DFT results

formula	space group	case	functional	result
Hg2SnF6	P-1, no. 2	-	r2SCAN+rVV10	main component Vzz of the EFG tensor at Sn 10.9 ×10²¹ V/m²; Sn quadrupolar asymmetry parameter ηQ 0.41
MnNi2Ge3	Pnma, no. 62	(120) slab	r2SCAN	work function Φ 4.5 eV
Hf3NiIr2Ga2Al	Amm2, no. 38	-	r2SCAN	4s orbital population per Ga atom (occupied states) 1.1; centroid of the occupied Ga 4s PDOS (EF = 0) -7.02 eV; 4p orbital population per Ga atom (occupied states) 2.4; centroid of the occupied Ga 4p PDOS (EF = 0) -3.23 eV; 3p orbital population per Al atom (occupied states) 2.3; centroid of the occupied Al 3p PDOS (EF = 0) -3.25 eV
CsNa2BN2	I4/mmm	-	r2SCAN	calculated direct gap Eg,dir 3.035 eV
V6Mo5Mn	Immm, no. 71	-	r2SCAN	V–Mo nearest-neighbor distance 2.62 Å; V–Mn nearest-neighbor distance 2.63 Å
HfZr2	P6/mmm, no. 191	-1% biaxial strain in the (0001) plane	HSE03	lowest optical-branch frequency at the BZ center (negative for an imaginary mode) 114.8 cm-1
ScPd6Al5	Cmmm	-	r2SCAN	density of states at the Fermi energy 0.34 per eV per atom
ordered MgSe0.8Te0.2	R3m, no. 160	-	HSE06	lowest optical-branch frequency at the BZ center (negative for an imaginary mode) 31.73 cm-1
LaY2Co2B2N3	I4/mmm, no. 139	-	r2SCAN	bulk modulus K 178 GPa
Hf2BBi	P63/mmc, no. 194	-	r2SCAN	average volume per atom 19 Å^3/atom
Ta2Cr3Si	R-3m	-	r2SCAN	color coordinate L* 81; colour parameter a* 0.00; b* coordinate in CIELAB colour space 2; CIELAB chroma 2
PtSnTe3S	P3m1, no. 156	+1% uniaxial strain along [11-20]	r2SCAN+rVV10	average volume per atom 26 Å^3/atom
ordered Si0.5Ge0.25Sn0.25	Fmm2, no. 42	-	r2SCAN	average volume per atom 25 Å^3/atom
Ti2RuAl	Fm-3m, no. 225	-	PBEsol	formation energy from the elements -0.4 eV/atom
CaMgAg2Au4	R-3m, no. 166	-	r2SCAN	N(EF) including spin-orbit coupling 0.32 per eV per atom
Ca2HfBiO6	C2/m, no. 12	-	SevenNet-0 (machine-learned potential)	bulk modulus K 130 GPa